Computed values

Al6Zn2Fe [P-62m], biaxially strained by +1% in the (0001) plane
functional: PBEsol+DMFT
electronic heat capacity coefficient: 12.096 mJ/(mol K²)

Co5Cr [P4/mmm]
functional: PBEsol+DMFT
electronic heat capacity coefficient: 52.884 mJ/(mol K²)

NiSc2As [Amm2], biaxially strained by -1% in the (001) plane
functional: PBEsol+DMFT
electronic heat capacity coefficient: 5.356 mJ/(mol K²)

AlMn2ScMg [I-4m2]
functional: PBEsol+DMFT
electronic heat capacity coefficient: 38.850 mJ/(mol K²)

Co3Ru6Mo [P3m1], biaxially strained by +1% in the (10-10) plane
functional: PBEsol+DMFT
electronic heat capacity coefficient: 61.56 mJ/(mol K²)

Co3Fe [R-3m]
functional: PBEsol+DMFT
electronic heat capacity coefficient: 45.08 mJ/(mol K²)

CoCu7 [P-6m2], on the lattice of Cu7Ag
functional: PBEsol+DMFT
electronic heat capacity coefficient: 44.784 mJ/(mol K²)

PtRuMoTa [Pmmm]
functional: PBEsol+DMFT
electronic heat capacity coefficient: 7.612 mJ/(mol K²)